DFT results

According to r2SCAN meta-GGA, glassy iron-nickel-boron-phosphorus (54 at.% Fe, 18 at.% Ni, 10 at.% B and 18 at.% P) (remark: a learned potential made the glass) has a S$_{vib}$(300 K) of 3.20 k_B per atom and a zero-point energy of 45.4 meV atom⁻¹.
According to r2SCAN+rVV10, Si$_{13.8}$B$_{13}$Al$_{10.4}$O$_{62.8}$ glass (remark: a learned potential made the glass) has a S$_{vib}$(300 K) of 1.67 k_B per atom and a zero-point energy of 109 meV atom⁻¹.
According to r2SCAN+rVV10, Si$_{21.9}$Na$_{12.1}$Al$_{6.5}$O$_{59.5}$ glass (remark: a learned potential made the glass) has a S$_{vib}$(300 K) of 2.02 k_B per atom and a zero-point energy of 91.5 meV atom⁻¹.
At the r2SCAN+rVV10 level, Hf$_{21.4}$Al$_{14.3}$O$_{64.3}$ glass (remark: a learned potential made the glass) shows a S$_{vib}$(300 K) of 2.12 k_B per atom and a zero-point energy of 75.9 meV atom⁻¹.